{"compound": "Ni4H5 (nickel hydride)", "space_group": "R-3m, No. 166", "method": "PBEsol, quasi-harmonic to first order", "αL (directional mean, 300 K, PBEsol) [×10⁻⁶ K⁻¹]": 18.5, "average Grüneisen parameter at room temperature (PBEsol)": 2.42, "thermal pressure coefficient αK_T at room temperature (PBEsol) [MPa/K]": 10.24}
{"compound": "Zr2NbC3 (zirconium niobium carbide)", "space_group": "P-3m1, No. 164", "method": "PBEsol, quasi-harmonic to first order", "αL (directional mean, 300 K, PBEsol) [×10⁻⁶ K⁻¹]": 5.7, "mean linear CTE (300–1000 K, PBEsol) [×10⁻⁶ K⁻¹]": 6.8, "average Grüneisen parameter at room temperature (PBEsol)": 1.72, "thermal pressure coefficient αK_T at room temperature (PBEsol) [MPa/K]": 4.44}
{"compound": "YAlTeO6", "space_group": "P312, No. 149", "method": "PBEsol, quasi-harmonic to first order", "αL (directional mean, 300 K, PBEsol) [×10⁻⁶ K⁻¹]": 5.1, "mean linear CTE (300–1000 K, PBEsol) [×10⁻⁶ K⁻¹]": 6.5, "average Grüneisen parameter at room temperature (PBEsol)": 0.92, "axial thermal expansivity αa at room temperature using the PBEsol functional [×10⁻⁶ K⁻¹]": 4.7, "PBEsol thermal expansion coefficient of lattice parameter b at room temperature [×10⁻⁶ K⁻¹]": 4.7, "PBEsol linear thermal expansion coefficient along the c axis at room temperature [×10⁻⁶ K⁻¹]": 5.8}
{"compound": "BaAu2 intermetallic", "space_group": "P6/mmm, No. 191", "method": "PBEsol, quasi-harmonic to first order", "αL (directional mean, 300 K, PBEsol) [×10⁻⁶ K⁻¹]": 14.4, "mean linear CTE (300–1000 K, PBEsol) [×10⁻⁶ K⁻¹]": 14.7, "average Grüneisen parameter at room temperature (PBEsol)": 1.30, "thermal pressure coefficient αK_T at room temperature (PBEsol) [MPa/K]": 1.97}